DFT results

Sn₃S₂Se₄ (C2/m), ultrathin sheet, 2 layers by SevenNet-0+D3(BJ) (machine-learned potential) → cleavage energy E_cl 0.32 J/m²
Nb-Mo-Al compound Nb₂MoAl (Fm-3m) by PET-OMAD → isochore slope dP/dT at 300 K computed with a machine-learned force field 4.61 MPa/K
In₂Te₃Se₂ (C2/m) by r2SCAN+rVV10 → CBM effective mass 0.24 m₀
Zn₄Te₃S (P-43m) by a fit to the RPA's screening (on r2SCAN's bands) → screening parameter μ 1.20 Å⁻¹
white tin (tin), +3% biaxial strain in the (001) plane by GFN1-xTB (tight binding) (remark: without LO-TO splitting) → highest optical phonon frequency at Γ 184 1/cm [observed: unstrained Sn (β-Sn, I41/amd): highest zone-centre phonon = 132.5 cm⁻¹ (Γ5 mode, neutron scattering)]
GeSiO₄ (P2₁) by DFT (PBEsol) → a-axis lattice constant 4.999 Å, b-axis lattice constant 5.037 Å, c-axis lattice parameter 7.036 Å, density ρ 3.087 g/cm^3, mean nearest-neighbour distance 1.665 Å, conventional-cell β 90.21 deg
titanium tungsten oxide TiWO₅ (I4mm) by optB88-vdW → heat of formation -2.63 eV/atom
CsTa₂O₅F (I-4m2) by r2SCAN+rVV10 → density ρ 6.82 g/cm^3, cohesive energy per atom 6.79 eV/atom
calcium lead tin selenide Ca₂PbSnSe₄ (Cmmm) by r2SCAN+rVV10 → frequency of the lowest-lying optical mode 48 1/cm, top of the phonon spectrum at Γ with the LO–TO correction applied 215 1/cm
sodium mercury tin fluoride Na₃Hg₆Sn₄F₂₃ (P1) by hybrid DFT (HSE06) → calculated band gap 3.43 eV
rock-salt lead telluride (Fm-3m) by GFN1-xTB (tight binding) → bulk modulus K 98 GPa [observed: bulk modulus = 38.9 GPa (6-coordinated)]
PtS₂Cl₆ (P-1) by r2SCAN+D4 → cell volume per atom 25.3 Å³/atom